Simulation summary

According to r²SCAN with spin-orbit coupling, LiLuPtIn (space group F-43m, no. 216) has a mean spin splitting at the Fermi level in r2SCAN of 90 meV.